Simulation summary

crystal  symmetry  theory  result
CrIr2Zn2  I4/mmm  r2SCAN  unscreened free-carrier plasma energy ħω_p 3.01 eV; minimum principal-axis bare plasma energy ħω_p,min 2.90 eV; lowest plasmon energy ħω_pl 19.05 eV; opaque-surface solar absorptance α_sol 43 %; visible light transmittance of a 10 nm film 11 %; width of the hyperbolic region 0.00 eV
Ca2Ni3Zn  No. 194  r2SCAN  unscreened free-carrier plasma energy ħω_p 3.00 eV; minimum principal-axis bare plasma energy ħω_p,min 2.83 eV; lowest plasmon energy ħω_pl 11.39 eV; negative of the ratio of the real to the imaginary part of the permittivity at 633 nm 0.36; opaque-surface solar absorptance α_sol 38 %; visible light transmittance of a 10 nm film 30 %
LaY3Ni8  R3m  r2SCAN  unscreened free-carrier plasma energy ħω_p 2.56 eV; minimum principal-axis bare plasma energy ħω_p,min 2.49 eV; lowest plasmon energy ħω_pl 12.83 eV; negative of the ratio of the real to the imaginary part of the permittivity at 633 nm 0.03; opaque-surface solar absorptance α_sol 38 %; visible light transmittance of a 10 nm film 18 %
W2Rh9Cu  No. 123  r2SCAN  unscreened free-carrier plasma energy ħω_p 5.16 eV; minimum principal-axis bare plasma energy ħω_p,min 4.22 eV; lowest plasmon energy ħω_pl 9.80 eV; negative of the ratio of the real to the imaginary part of the permittivity at 633 nm 0.04; opaque-surface solar absorptance α_sol 30 %; visible light transmittance of a 10 nm film 7 %